Within SevenNet-0 (machine-learned potential), Cu2SiSe4 (space group I-42m) (+2.4% equibiaxial strain in (110)) is found to have a volume of 23.4 Å³/atom.

Within r²SCAN, Zr6InC (space group R-3) is found to have a volume of 21.1 Å³/atom.